Crystal & Symmetry & Method & Remark & Result \\
\hline
GaAlIn2N3As & Cm, #8 & PET-OMat-S (machine-learned potential) & - & cell volume V 254.1 Å³; number of atoms in the cell 16 \\
ordered In0.6Al0.4Sb & C2/m, #12 & r2SCAN & - & cell volume (20 atoms) 526.7 Å³ \\
HfSnSi2O8 & P-1, #2 & SevenNet-l3i5 (machine-learned potential) & - & cell volume (Z = 1) 121.8 Å³; volume per atom 10.15 Å³ \\
BePt4Th2Si3 & P-4m2, #115 & r2SCAN & - & unit cell volume (Z = 1) 175.2 Å³; volume per atom 17.52 Å³ \\
Ir5Bi & P4/nmm & r2SCAN & - & unit cell volume 218.4 Å³; number of formula units Z 2 \\
Er3SbTe2 & Immm, #71 & r2SCAN & - & unit cell volume 341.5 Å³; number of atoms in the cell 12; volume per atom 28.46 Å³ \\
Ti2ZrB6 & R-3m, #166 & PBEsol & - & cell volume V (hexagonal axes) 243.4 Å³; number of atoms in the cell 27; volume per atom 9.014 Å³ \\
IrSc2 & Pnma, #62 & r2SCAN & - & unit cell volume 239.3 Å³; number of atoms in the cell 12; volume per atom 19.94 Å³ \\
UIn3 & Pm-3m & MACE-MPA-0 (machine-learned potential) & not the ground state & unit-cell volume 100.3 Å³; number of formula units Z 1; volume per atom 25.08 Å³ \\
ordered Sn0.5Ge0.25Si0.25 & P-4m2, #115 & GFN1-xTB (tight binding) & - & unit cell volume (4 atoms) 111.8 Å³ \\
AgCu2LaBi2 & P-3m1 & r2SCAN & - & volume of the unit cell (Z = 1) 137.0 Å³ \\
Li4AsH & I41/a, #88 & PBEsol & - & conventional cell volume (24 atoms) 355.3 Å³ \\